## Cu3Au-type Zr3In(100) surface
r2SCAN+rVV10 results
γ_surf: 1.92 J m⁻²

## FeCuSb (space group P4/nmm), (100) surface, ending in half a plane of FeCuSb over FeCuSb
DFT-r2SCAN results
γ_surf: 0.99 J m⁻²

## Ag2AuGe2Si3P6(112) surface (space group #121)
DFT-r2SCAN results
remark: may be polar
γ_surf: 0.98 J m⁻²

## Mn2Co3Al(010) surface (space group #65), 17.8 Å slab
optB88-vdW results
remark: doubtful: it includes the strain energy of another functional's geometry
γ_surf: 2.97 J m⁻²

## LuNiAl(21-31) surface (space group #189), non-spin-polarized
DFT-r2SCAN results
γ_surf: 1.66 J m⁻²

## CdTlSb(001) surface (space group #62), Tl-terminated, with CdSb beneath
r2SCAN+rVV10 results
γ_surf: 0.52 J m⁻²

## NiV2S4(40-1) surface (space group #12), S-terminated, with V beneath
DFT-r2SCAN results
γ_surf: 0.62 J m⁻²

## thallium trifluoride(112) surface (space group #71)
DFT-r2SCAN results
γ_surf: 0.34 J m⁻²